Computed values

1. Nb3S4 (space group P63/m): r²SCAN constant-volume heat capacity (Cv, 50 K) 25.9 J/(mol K), constant-volume heat capacity (Cv, 100 K) 74.2 J/(mol K), constant-volume heat capacity (Cv, 200 K) 132.3 J/(mol K), constant-volume heat capacity (Cv, 298 K) 153.3 J/(mol K), constant-volume heat capacity (Cv, 600 K) 168.7 J/(mol K), constant-volume heat capacity (Cv, 1000 K) 172.2 J/(mol K)
2. Ba-Sr-Al compound Ba4SrAl6 (space group P-6m2, no. 187): r²SCAN ΔE_hull 19 meV per atom, crystal binding energy relative to isolated atoms 3.13 eV atom⁻¹, DOS(EF) 0.77 per eV per atom, band-structure Sommerfeld coefficient γ_band 19.9 mJ/(mol K²), volumetric mass density 3.78 g/cm³
3. amorphous Co49Fe24Zr15Si12: r²SCAN (remark: a learned potential made the glass) vibrational entropy (300 K) 3.58 k_B per atom, E_ZPE 37.0 meV per atom
4. cobalt hafnium germanide Co2Hf3Ge4 (space group C2/m, no. 12): PBEsol+DMFT Sommerfeld coefficient 15.084 mJ/(mol K²)
5. La-Ni-Au compound La3Ni8Au (space group R3m, no. 160): r²SCAN ΔE_hull 80 meV per atom, crystal binding energy relative to isolated atoms 4.65 eV atom⁻¹, DOS(EF) 0.54 per eV per atom, band-structure Sommerfeld coefficient γ_band 15.1 mJ/(mol K²), volumetric mass density 9.70 g/cm³, energy of formation including the spin-orbit interaction -0.281 eV atom⁻¹
6. amorphous In34Sn34Zn32 oxide: r²SCAN+rVV10 (remark: a learned potential made the glass) vibrational entropy (300 K) 2.61 k_B per atom, E_ZPE 62.6 meV per atom
7. Ba5Hg2Sb4O2 (space group C2/m): r²SCAN+rVV10 ΔE_hull 0.0 meV per atom, crystal binding energy relative to isolated atoms 3.78 eV atom⁻¹, DOS(EF) 0.08 per eV per atom, band-structure Sommerfeld coefficient γ_band 2.5 mJ/(mol K²), volumetric mass density 7.02 g/cm³, energy of formation including the spin-orbit interaction -1.528 eV atom⁻¹
8. La3Sc2Se7 (space group C2/m): r²SCAN+rVV10 ΔE_hull 37 meV per atom, crystal binding energy relative to isolated atoms 5.51 eV atom⁻¹, DOS(EF) 0.14 per eV per atom, band-structure Sommerfeld coefficient γ_band 4.1 mJ/(mol K²), volumetric mass density 5.59 g/cm³
9. Ru-Rh compound RuRh (space group P-6m2, no. 187): r²SCAN entropy at 298.15 K 60.12 J/(mol K)
10. Cu2InAl3 (space group P-4m2): r²SCAN ΔE_hull 53 meV per atom, crystal binding energy relative to isolated atoms 3.63 eV atom⁻¹, DOS(EF) 0.26 per eV per atom, band-structure Sommerfeld coefficient γ_band 3.66 mJ/(mol K²), volumetric mass density 5.28 g/cm³
11. magnesium indium nitride Mg3InN (space group Pm-3m, no. 221): PBEsol lowest zone-centre optic mode frequency (negative when imaginary) 149.5 cm-1, average linear thermal expansion coefficient at room temperature 15.31 ×10⁻⁶ K⁻¹, Grüneisen γ(300 K) 1.524, isobaric heat capacity at room temperature 113.90 J/(mol K), entropy at 298.15 K 134.60 J/(mol K)
12. scandium cobalt germanide ScCo3Ge2 (space group C2/m, no. 12): r²SCAN ΔE_hull 59 meV per atom, crystal binding energy relative to isolated atoms 4.67 eV atom⁻¹, DOS(EF) 0.42 per eV per atom, band-structure Sommerfeld coefficient γ_band 5.94 mJ/(mol K²), volumetric mass density 7.26 g/cm³
13. TaPtSi (space group P-62m): r²SCAN ΔE_hull 50 meV per atom, crystal binding energy relative to isolated atoms 6.81 eV atom⁻¹, DOS(EF) 0.52 per eV per atom, band-structure Sommerfeld coefficient γ_band 3.69 mJ/(mol K²), volumetric mass density 14.78 g/cm³, energy of formation including the spin-orbit interaction -0.694 eV atom⁻¹
14. V2Fe3Al (space group P4/mmm): PBEsol+DMFT Sommerfeld coefficient 25.944 mJ/(mol K²)
15. ScZrRuCu (space group F-43m): r²SCAN ΔE_hull 56 meV per atom, crystal binding energy relative to isolated atoms 5.42 eV atom⁻¹, DOS(EF) 0.60 per eV per atom, band-structure Sommerfeld coefficient γ_band 5.64 mJ/(mol K²), volumetric mass density 7.35 g/cm³
16. Na2FeN2 (space group Ibam): r²SCAN ΔE_hull 0.0 meV per atom, crystal binding energy relative to isolated atoms 3.45 eV atom⁻¹, DOS(EF) 0.09 per eV per atom, band-structure Sommerfeld coefficient γ_band 1.10 mJ/(mol K²), volumetric mass density 3.34 g/cm³
17. Hf-Re-Co compound Hf2ReCo3 (space group P6_3/mmc, no. 194): PBEsol+DMFT Sommerfeld coefficient 8.616 mJ/(mol K²)
18. Na2SnO3 (space group C2/c): r²SCAN constant-volume heat capacity (Cv, 50 K) 14.4 J/(mol K), constant-volume heat capacity (Cv, 100 K) 48.0 J/(mol K), constant-volume heat capacity (Cv, 200 K) 97.8 J/(mol K), constant-volume heat capacity (Cv, 298 K) 120.6 J/(mol K), constant-volume heat capacity (Cv, 600 K) 141.0 J/(mol K), constant-volume heat capacity (Cv, 1000 K) 146.4 J/(mol K)
19. lutetium titanium oxide Lu2TiO5 (space group Pnma, no. 62): r²SCAN constant-volume heat capacity (Cv, 50 K) 24.8 J/(mol K), constant-volume heat capacity (Cv, 100 K) 64.8 J/(mol K), constant-volume heat capacity (Cv, 200 K) 122.4 J/(mol K), constant-volume heat capacity (Cv, 298 K) 153.6 J/(mol K), constant-volume heat capacity (Cv, 600 K) 184.8 J/(mol K), constant-volume heat capacity (Cv, 1000 K) 194.4 J/(mol K)
20. Sr2CdP2 (space group Cmc21): r²SCAN+rVV10, quasi-harmonic to first order, at constant pressure, with the electrons' part, if any r2SCAN isobaric heat capacity at room temperature 120.0 J/(mol K)
21. mercury cadmium selenide HgCd2Se3 (space group Cc, no. 9): r²SCAN+rVV10 constant-volume heat capacity (Cv, 50 K) 71.4 J/(mol K), constant-volume heat capacity (Cv, 100 K) 114.6 J/(mol K), constant-volume heat capacity (Cv, 200 K) 139.2 J/(mol K), constant-volume heat capacity (Cv, 298 K) 144.6 J/(mol K), constant-volume heat capacity (Cv, 600 K) 148.2 J/(mol K), constant-volume heat capacity (Cv, 1000 K) 149.4 J/(mol K)
22. V-Pd-Au compound V2Pd6Au (space group C2/m, no. 12): r²SCAN ΔE_hull 10 meV per atom, crystal binding energy relative to isolated atoms 4.40 eV atom⁻¹, DOS(EF) 0.68 per eV per atom, band-structure Sommerfeld coefficient γ_band 14.31 mJ/(mol K²), volumetric mass density 11.59 g/cm³, energy of formation including the spin-orbit interaction -0.251 eV atom⁻¹
23. Ca-Ag-Au compound Ca3Ag4Au4 (space group Immm, no. 71): r²SCAN ΔE_hull 53 meV per atom, crystal binding energy relative to isolated atoms 3.33 eV atom⁻¹, DOS(EF) 0.33 per eV per atom, band-structure Sommerfeld coefficient γ_band 8.6 mJ/(mol K²), volumetric mass density 9.07 g/cm³, energy of formation including the spin-orbit interaction -0.474 eV atom⁻¹
24. Sr3(BO3)2 (space group R-3c, no. 167): r²SCAN constant-volume heat capacity (Cv, 50 K) 38 J/(mol K), constant-volume heat capacity (Cv, 100 K) 96 J/(mol K), constant-volume heat capacity (Cv, 200 K) 157 J/(mol K), constant-volume heat capacity (Cv, 298 K) 191 J/(mol K), constant-volume heat capacity (Cv, 600 K) 240 J/(mol K), constant-volume heat capacity (Cv, 1000 K) 260 J/(mol K)
25. cobalt ruthenium tantalum selenide Co2RuTa4Se12 (space group C2/m, no. 12): r²SCAN+rVV10 ΔE_hull 44 meV per atom, crystal binding energy relative to isolated atoms 5.05 eV atom⁻¹, DOS(EF) 0.22 per eV per atom, band-structure Sommerfeld coefficient γ_band 10.1 mJ/(mol K²), volumetric mass density 7.80 g/cm³, energy of formation including the spin-orbit interaction -0.708 eV atom⁻¹
26. Y2Fe3Al9 (space group Cmcm): r²SCAN ΔE_hull 59 meV per atom, crystal binding energy relative to isolated atoms 4.26 eV atom⁻¹, DOS(EF) 0.48 per eV per atom, band-structure Sommerfeld coefficient γ_band 16.0 mJ/(mol K²), volumetric mass density 4.30 g/cm³
27. Sn-Bi compound Sn3Bi2 (space group Immm, no. 71): r²SCAN+rVV10 ΔE_hull 144 meV per atom, crystal binding energy relative to isolated atoms 2.95 eV atom⁻¹, DOS(EF) 0.49 per eV per atom, band-structure Sommerfeld coefficient γ_band 5.85 mJ/(mol K²), volumetric mass density 8.72 g/cm³, energy of formation including the spin-orbit interaction 0.145 eV atom⁻¹
28. glassy silicon calcium oxide (Si0.7Ca0.3O1.7): r²SCAN+rVV10 (remark: a learned potential made the glass) vibrational entropy (300 K) 1.95 k_B per atom, E_ZPE 93.2 meV per atom
29. silver chromium fluoride AgCrF4 (space group P2_1/c, no. 14): r²SCAN+U phonon contribution to the entropy (T = 50 K) 27.0 J/(mol K), phonon contribution to the entropy (T = 100 K) 60.6 J/(mol K), phonon contribution to the entropy (T = 200 K) 120.6 J/(mol K), phonon contribution to the entropy (T = 298 K) 167.4 J/(mol K), phonon contribution to the entropy (T = 600 K) 262.2 J/(mol K), phonon contribution to the entropy (T = 1000 K) 336.6 J/(mol K)
30. Zr6RuSi2 (space group P-62m): PBEsol+DMFT Sommerfeld coefficient 24.705 mJ/(mol K²)
31. Y2AgGa3 (space group P63/mmc): r²SCAN ΔE_hull 13 meV per atom, crystal binding energy relative to isolated atoms 3.93 eV atom⁻¹, DOS(EF) 0.42 per eV per atom, band-structure Sommerfeld coefficient γ_band 5.94 mJ/(mol K²), volumetric mass density 6.60 g/cm³
32. Ti2ZnAl3 (space group P63/mmc), on the lattice of Sc2ZnAl3: PBEsol+DMFT Sommerfeld coefficient 13.080 mJ/(mol K²)